First-principles data

## Hg2GeSiAs4 (I-4), vacancy on the Hg sublattice (V_Hg), growth environment most conducive to this defect, lattice site 2c (0, 0.5, 0.25)
r2SCAN+rVV10 with HSE06 band edges results
formation energy with Fermi level at valence band top (charge 0): 0.95 eV
formation energy with Fermi level at valence band top (charge -1): 0.99 eV

## Mg4As2O (I4/mmm)
WC results
remark: doubtful
hole mass (harmonic mean over directions): 0.357 m_e

## GaBr3 (P21/c)
RPBE results
remark: it relaxed far from the starting structure
calculated band gap: 3.50 eV

## NpV2O6 (C2/m)
r2SCAN+U results
sizes of spin moments (with spin-orbit coupling, Np): 2.52 μB
sizes of spin moments (with spin-orbit coupling, V): 0.83 μB
net spin moment (with spin-orbit coupling): 4.87 μB per formula unit